* Ca3Pt3Al8 [C2/m]: DFT (r2SCAN) C44 59.9 GPa, C55 30.4 GPa, C66 49.1 GPa, C15 2.5 GPa, C25 -19.2 GPa, C35 6.7 GPa
* low-temperature Ru2Ge3: DFT (r2SCAN) C44 117 GPa, C55 99.7 GPa, C66 119 GPa
* YbPdAl [Pnma]: DFT (r2SCAN) C11 122 GPa, C12 73.1 GPa, C13 59.0 GPa, C22 123 GPa, C23 80.6 GPa, C33 125 GPa
* NbMn3Ga2C2 [P3m1]: DFT (r2SCAN) C11 265 GPa, C12 77.1 GPa, C13 89.5 GPa, C33 280 GPa, C44 109 GPa, C14 -6.4 GPa